First-principles data

MnFeB (space group Cmcm) / r2SCAN / local magnetic moment on Mn 2.19 μ_B / local magnetic moment on Fe 2.65 μ_B / local magnetic moment on B -0.12 μ_B